Calculated properties

Within r2SCAN meta-GGA, Y2Os2Ge2B (C2/m) is found to have a D(EF) with spin-orbit interaction of 0.34 per eV per atom.
LaSc2Ag2Sn2 (R-3m) was studied in r2SCAN meta-GGA, where its D(EF) with spin-orbit interaction equals 0.58 per eV per atom.
Within r2SCAN meta-GGA, Fe4NiPt4 (I4/mmm) is found to have a D(EF) with spin-orbit interaction of 0.79 per eV per atom and a cohesive energy per atom with spin-orbit coupling (SOC) of 5.06 eV/atom.
Within r2SCAN+rVV10, Ta10SeS3 (P4mm) is found to have a D(EF) with spin-orbit interaction of 0.44 per eV per atom.
Within r2SCAN meta-GGA, Sr2Ag3Sn (Cm) is found to have a D(EF) with spin-orbit interaction of 0.44 per eV per atom.
SrIr12B6 (R-3m) was studied in r2SCAN meta-GGA, where its D(EF) with spin-orbit interaction equals 0.65 per eV per atom.
Within r2SCAN+rVV10, Ba2Ag3ZnSb4 (P-4m2) is found to have a D(EF) with spin-orbit interaction of 0.17 per eV per atom.
Within r2SCAN meta-GGA, Mo2Pt (C2/m) is found to have a D(EF) with spin-orbit interaction of 0.63 per eV per atom.
NiPdPtZn (I-4m2) was studied in r2SCAN meta-GGA, where its D(EF) with spin-orbit interaction equals 0.72 per eV per atom.
Within r2SCAN meta-GGA, ScHfGe2 (Amm2) is found to have a D(EF) with spin-orbit interaction of 0.34 per eV per atom.
Sr2MnPt3Ga4 (P-4m2) was studied in r2SCAN meta-GGA, where its D(EF) with spin-orbit interaction equals 0.52 per eV per atom.
Y4C2TeSe (P-6m2) was studied in r2SCAN meta-GGA, where its D(EF) with spin-orbit interaction equals 0.11 per eV per atom.
Lu3BiSe2 (P-3m1) was studied in r2SCAN meta-GGA, where its D(EF) with spin-orbit interaction equals 0.36 per eV per atom.
Within r2SCAN+rVV10, K2Pa2PuTe6 (C2/m) is found to have a D(EF) with spin-orbit interaction of 0.63 per eV per atom.
Within r2SCAN meta-GGA, BaPt2Cu (R3m) is found to have a D(EF) with spin-orbit interaction of 0.62 per eV per atom.
Cr2Pt9Ga (P4/mmm) was studied in r2SCAN meta-GGA, where its D(EF) with spin-orbit interaction equals 1.02 per eV per atom.
Within r2SCAN meta-GGA, Ca2Pd2Pt6P (Amm2) is found to have a D(EF) with spin-orbit interaction of 0.43 per eV per atom.
Within r2SCAN meta-GGA, Ni4PtGa3 (Pmma) is found to have a D(EF) with spin-orbit interaction of 0.56 per eV per atom.
HfZr5C6 (C2/m) was studied in r2SCAN meta-GGA, where its D(EF) with spin-orbit interaction equals 0.13 per eV per atom and its cohesive energy per atom with spin-orbit coupling (SOC) equals 7.65 eV/atom.
Within r2SCAN meta-GGA, Ir2Pd3 (R-3m) is found to have a D(EF) with spin-orbit interaction of 1.26 per eV per atom.
Hf6CoZn2 (P-62m) was studied in r2SCAN meta-GGA, where its D(EF) with spin-orbit interaction equals 1.10 per eV per atom and its cohesive energy per atom with spin-orbit coupling (SOC) equals 5.03 eV/atom.
Within r2SCAN meta-GGA, Ag5AuSn2 (Pbam) is found to have a D(EF) with spin-orbit interaction of 0.33 per eV per atom.
ThGeN (P21/m) was studied in r2SCAN meta-GGA, where its D(EF) with spin-orbit interaction equals 0.35 per eV per atom.
Within r2SCAN+rVV10, Hf2SbSe6 (C2/m) is found to have a D(EF) with spin-orbit interaction of 0.22 per eV per atom.
Hf3Ti3In2 (Pmmm) was studied in r2SCAN meta-GGA, where its D(EF) with spin-orbit interaction equals 0.73 per eV per atom.
MnAgAu4Al2 (R-3m) was studied in r2SCAN meta-GGA, where its D(EF) with spin-orbit interaction equals 0.31 per eV per atom.
Ni8Ir2Ge (C2/m) was studied in r2SCAN meta-GGA, where its D(EF) with spin-orbit interaction equals 1.15 per eV per atom.
Cs2Np2Se5 (Cmce) was studied in r2SCAN+rVV10, where its D(EF) with spin-orbit interaction equals 0.15 per eV per atom.
La2Pd2Pt (Immm) was studied in r2SCAN meta-GGA, where its D(EF) with spin-orbit interaction equals 0.51 per eV per atom.
Within r2SCAN meta-GGA, AcMnCuH6 (P-6m2) is found to have a D(EF) with spin-orbit interaction of 0.07 per eV per atom.
Within r2SCAN meta-GGA, MnPt6Cu5 (P2/m) is found to have a D(EF) with spin-orbit interaction of 0.55 per eV per atom and a cohesive energy per atom with spin-orbit coupling (SOC) of 4.72 eV/atom.
Within r2SCAN meta-GGA, La2RuAu (Amm2) is found to have a D(EF) with spin-orbit interaction of 0.51 per eV per atom.